Computed values

With r2SCAN meta-GGA, we obtain for Eu(SCN)2 (C2/c) an isochoric specific heat at 298 K of 0.487 J/(g K). Calculations on wurtzite ZnS (P6_3mc) with r2SCAN meta-GGA yield an isochoric specific heat at 298 K of 0.462 J/(g K). With r2SCAN+rVV10, we obtain for Pb2InI5 (I4/mcm) an isochoric specific heat at 298 K of 0.170 J/(g K). Calculations on BaMgS2 (Pmmn) with r2SCAN+rVV10 yield an isochoric specific heat at 298 K of 0.407 J/(g K). With r2SCAN meta-GGA, we obtain for ordered Hf0.25Zr0.75O2 (P1) an isochoric specific heat at 298 K of 0.389 J/(g K). Calculations on CuTi2O2(PO4)2 (P2_1/c) with r2SCAN meta-GGA yield an isochoric specific heat at 298 K of 0.651 J/(g K). With r2SCAN meta-GGA, we obtain for CaAgScS3 (P2_1/m) an isochoric specific heat at 298 K of 0.479 J/(g K). Calculations on Rb2Li14Pb3O14 (Immm) with r2SCAN meta-GGA yield an isochoric specific heat at 298 K of 0.562 J/(g K). Calculations on HfZr2Ni4Bi2Sb2 (I-42m) with r2SCAN meta-GGA yield an isochoric specific heat at 298 K of 0.207 J/(g K). With r2SCAN meta-GGA, we obtain for ZnSc2O4 (Fd-3m) an isochoric specific heat at 298 K of 0.614 J/(g K). Calculations on Ba2Fe3O8 (P-1) with r2SCAN+U yield an isochoric specific heat at 298 K of 0.448 J/(g K). With r2SCAN meta-GGA, we obtain for NaScS2 (R-3m) an isochoric specific heat at 298 K of 0.689 J/(g K). Calculations on suolunite (Ca2Si2O5(OH)2·H2O) (Fdd2) with r2SCAN meta-GGA yield an isochoric specific heat at 298 K of 0.846 J/(g K). With r2SCAN meta-GGA, we obtain for Y2Ti2O7 (C2/m) an isochoric specific heat at 298 K of 0.540 J/(g K). With r2SCAN+U, we obtain for Ti7O13 (P-1) an isochoric specific heat at 298 K of 0.685 J/(g K). Calculations on TbMnO3 (Pnma) with r2SCAN+U yield an isochoric specific heat at 298 K of 0.375 J/(g K). With r2SCAN+rVV10, we obtain for KAgTe (P63/mmc) an isochoric specific heat at 298 K of 0.267 J/(g K). Calculations on Cu(IO3)2·2H2O (P2_1/c) with r2SCAN+rVV10 yield an isochoric specific heat at 298 K of 0.515 J/(g K). With r2SCAN+rVV10, we obtain for LaYSe3 (Pnma) an isochoric specific heat at 298 K of 0.259 J/(g K). Calculations on TeO2 (Ima2) with r2SCAN meta-GGA yield an isochoric specific heat at 298 K of 0.371 J/(g K). Calculations on C6H8BKN4 (Cmc2_1) with r2SCAN+rVV10 yield an isochoric specific heat at 298 K of 0.998 J/(g K). With r2SCAN meta-GGA, we obtain for Gd3AlCrS7 (P1) an isochoric specific heat at 298 K of 0.350 J/(g K). Calculations on CuBSeS (Cc) with r2SCAN meta-GGA yield an isochoric specific heat at 298 K of 0.440 J/(g K). With r2SCAN meta-GGA, we obtain for CuAl2Cr3S8 (R3m) an isochoric specific heat at 298 K of 0.569 J/(g K). With r2SCAN meta-GGA, we obtain for CaNbSi2O7 (C2) an isochoric specific heat at 298 K of 0.614 J/(g K). Calculations on MgSnO3 (R3c) with r2SCAN meta-GGA yield an isochoric specific heat at 298 K of 0.485 J/(g K). Calculations on Ba2NdAlO5 (P2_1) with r2SCAN meta-GGA yield an isochoric specific heat at 298 K of 0.350 J/(g K). Calculations on Rb2KCrF6 (I4/m) with r2SCAN+U yield an isochoric specific heat at 298 K of 0.584 J/(g K).